BaV2O6 (barium metavanadate) in C2/m, #12, (010)-oriented surface, outermost layer BaV2O6, subsurface BaV2O6, from the bulk band edges
functional: HSE06
surface EA: 3.24 eV

F6 Ni1 Pd1(10-11) in R-3, #148, outermost layer half a plane of Ni, subsurface F, from the bulk band edges
functional: r2SCAN+U
surface EA: 7.59 eV

ZrTiS6 in Pm
functional: rVV10
calculated band gap: 0.65 eV

Ca1 Cd1 Pt1 in Pnma, #62
functional: r2SCAN
Vzz(Ca): 1.50 ×10²¹ V/m²
asymmetry parameter of the electric field gradient at Ca: 0.03
magnitude of the Ca quadrupole coupling constant: 1.48 MHz
highest zero-field quadrupole resonance frequency of the Ca nuclei: 0.318 MHz
Vzz(Cd): -4.85 ×10²¹ V/m²
asymmetry parameter of the electric field gradient at Cd: 0.25

Au3 Mg4 Pt1 in P4/mmm, #123
functional: r2SCAN
bulk modulus K: 101 GPa

Y3Au3Bi4 in I-43d, Sn on Bi's site, in the growth that favours it most
functional: r2SCAN+rVV10 with HSE06 band edges
defect formation energy at mid-gap: 0.31 eV

Bi3CrSe6 in P21/m
functional: r2SCAN+rVV10
Vzz(Cr): -1.72 ×10²¹ V/m²
asymmetry parameter of the electric field gradient at Cr: 0.39
magnitude of the Cr quadrupole coupling constant: 6.25 MHz
highest zero-field quadrupole resonance frequency of the Cr nuclei: 3.20 MHz

ordered LiBaSb0.5As0.5 in P-6m2, #187, vacancy on the Ba sublattice
functional: r2SCAN+rVV10 with HSE06 band edges
remark: further charges may be stable
trap level Et − Ev (-1/-2): 0.48 eV
trap depth Ec − Et (-1/-2): 0.87 eV

VIrGa in I4mm
functional: r2SCAN+rVV10
average DOS within approximately ±0.2 eV of the Fermi level: 0.702 states/eV per atom
average Fermi velocity: 3.250 10⁵ m/s
intraband plasma frequency ωp (isotropic average): 4.295 eV
free-carrier plasma energy in the ab plane: 3.667 eV
c-axis Drude plasma frequency: 5.334 eV
orientation-averaged ρλ product: 10.92 10⁻¹⁶ Ω m²

MgCN2 (magnesium cyanamide) in R-3m, #166, Ga-for-Mg substitution, with 6.25% gallium
functional: r2SCAN
net spin magnetization integrated over the cell: 1 μB
maximum spin magnetic moment on a single atom: 0.278 μB

Co1 Mo1 Ru4(11-20) in P-6m2, #187, film thickness 5.4 Å
functional: PBEsol
work function Φ: 4.53 eV

L12 FePd3 in Pm-3m, Pb substituting for Fe, 1 in 8
functional: HISS
remark: doubtful
net spin magnetization integrated over the cell: 32.45 μB